Computed values

DFT (PBEsol) run on As (Pm-3m) finished: unit-cell volume (1 atom) = 19.54 Å³
DFT (r2SCAN) run on Fe2In2O5(OH)2 (P-3m1, trigonal) finished: unit-cell volume (Z = 1) = 146.8 Å³, volume per atom = 11.29 Å³
hybrid DFT (HSE06) run on Nb5Ga3 (I4/mcm, tetragonal) finished: unit-cell volume = 534.7 Å³, number of atoms in the cell = 32
MACE-MPA-0 (machine-learned potential) run on TiNbMo2 (Imm2) finished: unit-cell volume (8 atoms) = 131.1 Å³, volume per atom = 16.39 Å³
hybrid DFT (HSE06) run on MgBe2Te3 (Cc) finished: unit-cell volume = 617.2 Å³, number of formula units Z = 4
MACE-MPA-0 (machine-learned potential) run on Ru4CoAl5 (P4/mmm, tetragonal) finished: unit-cell volume = 132.5 Å³, number of formula units Z = 1
DFT (r2SCAN) run on Li5Ni3Ga4 (P-3m1, trigonal) finished: unit-cell volume (12 atoms) = 148.9 Å³, volume per atom = 12.41 Å³
AM05 run on WMnFeZn (F-43m, cubic) finished: unit-cell volume = 193.8 Å³, number of atoms in the cell = 16
GFN1-xTB (tight binding) run on ZrSi5C6 (P3m1, trigonal) finished: unit-cell volume = 146.3 Å³, number of formula units Z = 1
DFT (PBEsol) run on In3GaN2As2 (P3m1, trigonal) finished: unit-cell volume = 159.8 Å³, number of atoms in the cell = 8
DFT (PBEsol) run on Hg2SeS (P-4m2) finished: unit-cell volume = 108.6 Å³, number of atoms in the cell = 4
DFT (PBE) run on BaLaZn2Ge2 (P-6m2, hexagonal) finished: unit-cell volume (6 atoms) = 154.6 Å³, volume per atom = 25.76 Å³
DFT (r2SCAN) run on Sr7PtSn8O24 (P4mm, tetragonal) finished: unit-cell volume (40 atoms) = 536.4 Å³, volume per atom = 13.41 Å³
DFT (r2SCAN) run on Ti5Au4 (I4/mmm, tetragonal) finished: unit-cell volume (18 atoms) = 306.5 Å³, volume per atom = 17.03 Å³
PET-OMat (a learned potential that was trained on PBE), at its own relaxed structure and not DFT's run on fluorite-type CoSi2 (Fm-3m) finished: unit-cell volume = 153.7 Å³, number of formula units Z = 4, volume per atom = 12.81 Å³
DFT (r2SCAN) run on SrGd2O4 (Pnma, orthorhombic) finished: unit-cell volume (Z = 4) = 423.6 Å³
DFT (r2SCAN) run on BiGaF6 (R-3, rhombohedral) finished: unit-cell volume (hexagonal axes, 24 atoms) = 348.7 Å³, volume per atom = 14.53 Å³
DFT (r2SCAN) run on Cu2ZrSeS2 (C2/m, monoclinic) finished: unit-cell volume (24 atoms) = 483.8 Å³, volume per atom = 20.16 Å³
HSE12s run on MgRhZnGa (F-43m, cubic) finished: unit-cell volume (Z = 4) = 235.2 Å³
MACE-MPA-0 (machine-learned potential) run on Hf2AlN (R3m, rhombohedral) finished: unit-cell volume (hexagonal axes) = 188.9 Å³, number of formula units Z = 3
PBE+D3(BJ) run on WTaS3Se (P3m1) finished: unit-cell volume (Z = 1) = 112.2 Å³, volume per atom = 18.70 Å³
DFT (PBEsol) run on SrInP (P4/nmm, tetragonal) finished: unit-cell volume = 167.4 Å³, number of atoms in the cell = 6
r2SCAN+D3(BJ) run on Zn2Ge (Fm-3m, cubic) finished: unit-cell volume = 208.3 Å³, number of formula units Z = 4, volume per atom = 17.36 Å³
r2SCAN+rVV10 run on Th4Ge3S (I4/mmm, tetragonal) finished: unit-cell volume = 431.5 Å³, number of atoms in the cell = 16, volume per atom = 26.97 Å³
DFT (r2SCAN) run on BaCu2P2 (P4/nmm, tetragonal) finished: unit-cell volume (Z = 2) = 182.7 Å³, volume per atom = 18.27 Å³
DFT (r2SCAN) run on cubic PbTiO3 (Pm-3m, cubic) finished: unit-cell volume = 61.15 Å³, number of atoms in the cell = 5
PET-OMat-S (machine-learned potential) run on Au2Ge2Se5 (P-3m1, trigonal) finished: unit-cell volume = 194.0 Å³, number of formula units Z = 1
DFT (r2SCAN) run on Sc2O3 (P63/mmc, hexagonal) finished: unit-cell volume = 122.5 Å³, number of atoms in the cell = 10
r2SCAN+rVV10 run on MgSO3·5H2O (Cm, monoclinic) finished: unit-cell volume (40 atoms) = 399.6 Å³
r2SCAN+rVV10 run on CsTl2MgCl5 (Immm, orthorhombic) finished: unit-cell volume (Z = 2) = 540.7 Å³
revPBE run on In2AlP2Sb (Imm2, orthorhombic) finished: unit-cell volume = 339.6 Å³, number of atoms in the cell = 12
DFT (r2SCAN) run on Sr2Zn2O2TeSe (P3m1) finished: unit-cell volume = 176.3 Å³, number of formula units Z = 1, volume per atom = 22.04 Å³